With r2SCAN+U, we obtain for MnWO4 (No. 13) a ⟨q_Bader⟩(Mn) of 1.63 e, a ⟨q_Bader⟩(W) of 3.16 e and a ⟨q_Bader⟩(O) of -1.20 e.
With r2SCAN+rVV10, we obtain for La4IrPtSe2 (No. 10) a ⟨q_Bader⟩(La) of 1.58 e, a ⟨q_Bader⟩(Ir) of -1.88 e, a ⟨q_Bader⟩(Pt) of -1.71 e and a ⟨q_Bader⟩(Se) of -1.36 e.
With r2SCAN, we obtain for TiFeIrAl (No. 216) a ⟨q_Bader⟩(Ti) of 1.50 e, a ⟨q_Bader⟩(Fe) of -0.64 e, a ⟨q_Bader⟩(Ir) of -2.91 e and a ⟨q_Bader⟩(Al) of 2.05 e.
Calculations on PbCl4 (C2/c) with r2SCAN+rVV10 yield a ⟨q_Bader⟩(Pb) of 1.69 e and a ⟨q_Bader⟩(Cl) of -0.42 e.
Calculations on C8H10Br2CdN6O2 (No. 2) with r2SCAN+rVV10 yield a ⟨q_Bader⟩(Cd) of 1.14 e, a ⟨q_Bader⟩(C) of 0.90 e, a ⟨q_Bader⟩(O) of -1.27 e, a ⟨q_Bader⟩(N) of -1.33 e, a ⟨q_Bader⟩(H) of 0.34 e and a ⟨q_Bader⟩(Br) of -0.64 e.
Calculations on Fe5O(PO4)3 (No. 11) with r2SCAN+U yield a ⟨q_Bader⟩(Fe) of 1.61 e, a ⟨q_Bader⟩(P) of 3.88 e and a ⟨q_Bader⟩(O) of -1.51 e.
With r2SCAN+rVV10, we obtain for C8H16N2O2S2 (P21/c) a ⟨q_Bader⟩(C) of 0.29 e, a ⟨q_Bader⟩(H) of 0.17 e, a ⟨q_Bader⟩(O) of -1.20 e, a ⟨q_Bader⟩(N) of -1.30 e and a ⟨q_Bader⟩(S) of 0.02 e.
With r2SCAN, we obtain for Sr2N2S (C2/c) a ⟨q_Bader⟩(Sr) of 1.53 e, a ⟨q_Bader⟩(N) of -0.76 e and a ⟨q_Bader⟩(S) of -1.53 e.
With r2SCAN, we obtain for PdSnGe (No. 216) a ⟨q_Bader⟩(Pd) of -0.71 e, a ⟨q_Bader⟩(Sn) of 0.62 e and a ⟨q_Bader⟩(Ge) of 0.09 e.
Calculations on weberite-type Y3TaO7 (No. 20) with r2SCAN yield a ⟨q_Bader⟩(Y) of 2.26 e, a ⟨q_Bader⟩(Ta) of 3.04 e and a ⟨q_Bader⟩(O) of -1.40 e.
Calculations on Ca2Cu4Al5 (No. 69) with r2SCAN yield a ⟨q_Bader⟩(Ca) of 1.37 e, a ⟨q_Bader⟩(Cu) of -1.66 e and a ⟨q_Bader⟩(Al) of 0.77 e.
With r2SCAN, we obtain for Sr7Ge3N2 (No. 65) a ⟨q_Bader⟩(Sr) of 1.32 e, a ⟨q_Bader⟩(Ge) of -1.74 e and a ⟨q_Bader⟩(N) of -2.02 e.
With r2SCAN, we obtain for TmCo12B6 (No. 166) a ⟨q_Bader⟩(Tm) of 1.80 e, a ⟨q_Bader⟩(Co) of 0.04 e and a ⟨q_Bader⟩(B) of -0.37 e.
With r2SCAN, we obtain for HfCu2Ga2 (No. 129) a ⟨q_Bader⟩(Hf) of 1.65 e, a ⟨q_Bader⟩(Cu) of -0.59 e and a ⟨q_Bader⟩(Ga) of -0.23 e.
Calculations on PuOs4P12 (Im-3) with r2SCAN yield a ⟨q_Bader⟩(Pu) of 1.67 e, a ⟨q_Bader⟩(Os) of 0.04 e and a ⟨q_Bader⟩(P) of -0.15 e.
With r2SCAN, we obtain for La2Pd5Cu2 (No. 123) a ⟨q_Bader⟩(La) of 1.56 e, a ⟨q_Bader⟩(Pd) of -0.52 e and a ⟨q_Bader⟩(Cu) of -0.25 e.
With r2SCAN+rVV10, we obtain for Cs2Cd2Se2S (No. 12) a ⟨q_Bader⟩(Cs) of 0.79 e, a ⟨q_Bader⟩(Cd) of 0.79 e, a ⟨q_Bader⟩(Se) of -1.00 e and a ⟨q_Bader⟩(S) of -1.17 e.
Calculations on BaPt2Bi2 (No. 139) with r2SCAN+rVV10 yield a ⟨q_Bader⟩(Ba) of 1.30 e, a ⟨q_Bader⟩(Pt) of -0.95 e and a ⟨q_Bader⟩(Bi) of 0.30 e.
With r2SCAN, we obtain for Sr5Pb3F (No. 140) a ⟨q_Bader⟩(Sr) of 1.35 e, a ⟨q_Bader⟩(Pb) of -1.95 e and a ⟨q_Bader⟩(F) of -0.92 e.
With r2SCAN, we obtain for Rh2Ir7Pt (No. 2) a ⟨q_Bader⟩(Rh) of 0.14 e, a ⟨q_Bader⟩(Ir) of -0.02 e and a ⟨q_Bader⟩(Pt) of -0.17 e.
Calculations on CaGa3Al4 (P4/mmm) with r2SCAN yield a ⟨q_Bader⟩(Ca) of 1.40 e, a ⟨q_Bader⟩(Ga) of -1.93 e and a ⟨q_Bader⟩(Al) of 1.09 e.
Calculations on Ga(OH)3 (No. 148) with r2SCAN yield a ⟨q_Bader⟩(Ga) of 2.05 e, a ⟨q_Bader⟩(O) of -1.30 e and a ⟨q_Bader⟩(H) of 0.62 e.
Calculations on CsK2At3 (P-3m1) with r2SCAN+rVV10 yield a ⟨q_Bader⟩(Cs) of 0.79 e, a ⟨q_Bader⟩(K) of 0.82 e and a ⟨q_Bader⟩(At) of -0.81 e.
With r2SCAN, we obtain for Cs3Rh2F9 (No. 194) a ⟨q_Bader⟩(Cs) of 0.94 e, a ⟨q_Bader⟩(Rh) of 1.59 e and a ⟨q_Bader⟩(F) of -0.67 e.